DFT results

Pd2P2O7 in C2/c by r2SCAN meta-GGA -> formation enthalpy -1.64 eV atom⁻¹
monoclinic F₆FeRe in C2/m by r²SCAN+U -> formation enthalpy -2.41 eV atom⁻¹
hexagonal yttrium sulfofluoride in P6₃mc by PBEsol+D3(BJ) -> formation enthalpy -3.04 eV atom⁻¹
hexagonal CuGaHf in P6₃/mmc by r2SCAN meta-GGA -> formation enthalpy -0.42 eV atom⁻¹